First-principles data

Formula, Symmetry, System, Theory, Remark, Result
Mn2FeInN, P4/mmm, -, DFT-r2SCAN, -, magnetization M 0.00 Bohr magnetons per atom
monoclinic Sn₆PTe₃S₂, C2/m, -, r²SCAN+rVV10, "metallic, and in good metals electrons carry most of the heat", bulk modulus divided by modulus of rigidity 2.03; longitudinal speed of sound 3.82 km s⁻¹; transverse acoustic velocity 2.09 km s⁻¹; mean sound velocity v_m 2.33 km s⁻¹; θ_D 231 K; minimal lattice thermal conductivity (k_min) 0.49 W/(m·K)
Heusler CeAg₂In, -, -, DFT-r2SCAN, -, interband ε_2 at 0.5 eV 49; interband ε_2 at 0.75 eV 48; interband ε_2 at 1 eV 36; interband ε_2 at 1.25 eV 19; interband ε_2 at 1.5 eV 23; interband ε_2 at 2 eV 10
Pd2Al, Pnma, -, "phonons alone in r²SCAN, at 300 K", -, "r2SCAN electron mean free path at 300 K, including any spin-orbit correction 10.7 nm; ρ_ph(300 K) 13.05 μΩ·cm"
BaOsO3, Pm-3m, -, DFT-r2SCAN, -, "relative change in magnetic moment per unit volumetric strain, (dM/M)/(dV/V) 0.91; bulk modulus under hydrostatic loading 194 GPa"
Y4Al2O9, P21/c, "Mg on Al's site, site 4e at 0.35 0.68 0.89", r²SCAN with HSE06 band edges, -, PL band width W(300 K) for electron capture by the 0 state 0.78 eV
orthorhombic Sm₃Co₆Sn₅, Immm, -, DFT-r2SCAN, 4f moments left out, "relative change in magnetic moment per unit volumetric strain, (dM/M)/(dV/V) 1.13; bulk modulus under hydrostatic loading 95.8 GPa"
MgAl2SiN4, I-42m, N vacancy, r²SCAN with HSE06 band edges, -, (3+/2+) charge transition level above the VBM 0.65 eV; (3+/2+) charge transition level below the CBM 3.83 eV; (2+/+) charge transition level above the VBM 1.05 eV; (2+/+) charge transition level below the CBM 3.43 eV; (+/0) charge transition level above the VBM 3.95 eV; (+/0) charge transition level below the CBM 0.54 eV
Fm-3m Al(111) on P63/mmc Zr2N2S(0001), -, -, r²SCAN+rVV10, -, d_min (film–substrate) 1.97 angstrom; interface dipole -0.126 eV
orthorhombic NbRu₆Ga₅, Cmmm, -, DFT-r2SCAN, -, average QTAIM charge of Nb 1.39 e; average QTAIM charge of Ru -0.64 e; average QTAIM charge of Ga 0.49 e
rhombohedral CaMg₂Ag₄Al, R-3m, -, DFT-r2SCAN, -, G 22.7 GPa; Young's modulus E 59.4 GPa; Poisson's ratio ν 0.31; density 5.71 g cm⁻³; bulk modulus under hydrostatic loading 45.3 GPa; elastic anisotropy (universal index) 2.5
monoclinic AgSn₂Sb₃, Cc, "Ga replacing Sn (Ga_Sn) (site 2 of 2), 1 in 12", DFT-HSE06, -, electronic DOS in a window of about ±0.4 eV centered on the Fermi energy 0.169 states/eV per atom
hexagonal Y₃GaN₂, P6₃/mmc, -, DFT-r2SCAN, -, σ_abs/V for a small spherical nanoparticle in water at λ = 400–700 nm 27 μm²/μm³; σ_abs/V for a small spherical nanoparticle in water at λ = 700–1350 nm 7.9 μm²/μm³
orthorhombic Rb₂CoSe₂, Ibam, -, r²SCAN+rVV10, -, elastic constant C44 2.9 GPa; elastic constant C55 11.0 GPa; elastic constant C66 6.4 GPa
monoclinic CuHgMn₂O₆, C2/m, -, r²SCAN+U, -, hole effective mass along the b axis 1.5 mₑ; hole effective mass along a 5.2 mₑ
orthorhombic V₆FeRu, Cmmm, -, DFT-r2SCAN, -, magnetization 0.032 T; spin polarization ratio at the Fermi level 17 %
orthorhombic Y₂Ru₂In, Immm, "(001) surface plane, Y-terminated, with Ru₂In beneath", DFT-r2SCAN, -, mean tensile surface stress (τ_11 + τ_22)/2 2.3 N/m
Ti4Ni4Ge7, I4/mmm, -, DFT-r2SCAN, -, bulk modulus K 160 GPa
tetragonal La₅Sn₂OSe, P4/mmm, -, r²SCAN+rVV10, -, number of 5d electrons per lanthanum atom in filled states 1.9; occupied La 5d band center relative to the Fermi level -2.06 eV; number of 4f electrons per lanthanum atom in filled states 0.2; occupied La 4f band center relative to the Fermi level -2.19 eV; number of 5s electrons per tin atom in filled states 1.4; occupied Sn 5s band center relative to the Fermi level -6.96 eV
orthorhombic Sr₂LaGa₄, Immm, -, DFT-r2SCAN, -, G 29.4 GPa; Young's modulus E 71.4 GPa; Poisson's ratio ν 0.22; density 5.04 g cm⁻³; bulk modulus under hydrostatic loading 41.3 GPa; elastic anisotropy (universal index) 0.63
orthorhombic iron dinitride, Pnnm, -, DFT-r2SCAN, -, Young's modulus E 367 GPa
cubic Ba₂YOsO₆, Fm-3m, -, DFT-r2SCAN, -, minimum osmium–oxygen bond distance d_min 1.97 angstrom; minimum yttrium–oxygen bond distance d_min 2.22 angstrom; minimum barium–oxygen bond distance d_min 2.96 angstrom
realgar (tetraarsenic tetrasulfide), -, (010) surface plane, r²SCAN+rVV10, -, specific surface energy 0.17 J m⁻²
C11H11NO3, P-1, -, r²SCAN+rVV10, -, average QTAIM charge of C 0.35 e; average QTAIM charge of H 0.10 e; average QTAIM charge of O -1.21 e; average QTAIM charge of N -1.34 e